Computed values

| crystal | symmetry | method | result |
|---|---|---|---|
| Ca2Bi2Se5 | P-3m1 | vdW-DF-cx | cell volume V (9 atoms) 245.2 Å³; volume per atom 27.24 Å³ |
| cubic AlPd | #198 | GGA-PBE | unit cell volume (Z = 4) 118.0 Å³; volume per atom 14.75 Å³ |
| 4H-silicon carbide | #186 | PET-OMat-S (machine-learned potential) | unit-cell volume 83.93 Å³; number of formula units Z 4 |
| tetragonal ZnRh4La2Sb3 | #115 | r²SCAN | cell volume 209.5 Å³; number of atoms in the cell 10 |
| α-thorium disilicide | - | r2SCAN+SOC | cell volume V 245.8 Å³; number of atoms in the cell 12 |
| Cu7S5SeTe | R3m | r²SCAN | unit-cell volume (hexagonal axes, 42 atoms) 780.0 Å³ |
| Ba2PtTe2 | Ibam | GGA-PBE | conventional cell volume 720.8 Å³; number of atoms in the cell 20; volume per atom 36.04 Å³ |
| monoclinic In3Cd8MgAg4Se15I | #6 | HSEsol | cell volume V (32 atoms) 891.5 Å³ |
| triclinic GaAlZnSe3Te | #1 | GGA-PBEsol | unit cell volume 176.1 Å³; number of atoms in the cell 7; volume per atom 25.16 Å³ |
| tetragonal Hg2AgBSe4 | #82 | r2SCANh | cell volume V 383.7 Å³; number of atoms in the cell 16; volume per atom 23.98 Å³ |
| rhombohedral GaSi3Se | #160 | HSE06+D3 | unit cell volume (hexagonal axes) 636.9 Å³; number of atoms in the cell 30 |
| orthorhombic Al3Cu2PtRh2 | #35 | DFT-LDA | cell volume 209.2 Å³; number of formula units Z 2 |
| hexagonal GaZnCo6Ge4 | #191 | GGA-PBEsol | unit-cell volume 161.2 Å³; number of atoms in the cell 12 |
| orthorhombic HfSi2O6 | #21 | GGA-PBE | cell volume 306.5 Å³; number of atoms in the cell 18; volume per atom 17.03 Å³ |
| MgCd2ZnSe4 | I-4 | r2SCAN+rVV10 | volume of the conventional unit cell 418.7 Å³; number of formula units Z 2; volume per atom 26.17 Å³ |
| cubic Pd2AgO4 | #227 | r²SCAN | unit cell volume (Z = 8) 709.5 Å³ |